With MS-PBEl, we obtain for Ca2RuSbO6 in #12 (remark: doubtful: it includes the strain energy of another functional's geometry) a formation energy of -1.88 eV per atom.